| Crystal | Space group | Functional | Result |
|---|---|---|---|
| Ba2Sr3Ca2 | C2/m | r2SCAN | unit cell volume (Z = 2) 771.5 Å³ |
| Ag<sub>3</sub>Al | R-3m | mBEEF | unit cell volume (hexagonal axes, Z = 3) 202.1 Å³ |